Computed values

Calculations on ScMn5Fe2O12 (space group C2/m, No. 12) with PBE+U (remark: another spin order may be lower) yield a magnetic moment of 30.0 μB/formula unit.

Calculations on Co2Pt (space group I4/mmm) with PBEsol yield a total magnetic moment per formula unit of 3.73 Bohr magnetons.